[r²SCAN] SmCu4Al8 (I4/mmm, #139): cell volume (26 atoms) = 392.6 Å³
[r2SCAN+rVV10] CrTi2Se6 (C2/m, #12): volume of the unit cell (Z = 2) = 396.7 Å³
[r²SCAN] CsScV2O7 (R3m): conventional cell volume (hexagonal axes, 33 atoms) = 599.6 Å³
[r²SCAN] Zr2Sn (P63/mmc): conventional cell volume = 132.5 Å³, number of formula units Z = 2
[r²SCAN] VZn3 (Pm-3m, #221): cell volume V = 54.02 Å³, number of formula units Z = 1, volume per atom = 13.51 Å³
[r²SCAN] CeMg3Al3C3 (R-3m): cell volume V (hexagonal axes) = 938.4 Å³, number of formula units Z = 6
[GGA-PBEsol] CuAsSe (P-3m1): volume of the unit cell = 126.3 Å³, number of atoms in the cell = 6
[GGA-PBEsol] ZrNiSi (Pnma, #62): cell volume = 175.3 Å³, number of formula units Z = 4
[PET-OMAD-S (machine-learned potential)] Pt4Cu3 (R3, #146): unit cell volume (hexagonal axes) = 285.3 Å³, number of atoms in the cell = 21
[HSE] PtSe2 (P63/m, #176): unit cell volume = 391.1 Å³, number of formula units Z = 6
[GGA-PBE] NiBe2Al (Fm-3m, #225): unit cell volume (Z = 4) = 161.0 Å³
[r2SCAN+rVV10] C16H13BrO2 (P21): cell volume V (64 atoms) = 621.4 Å³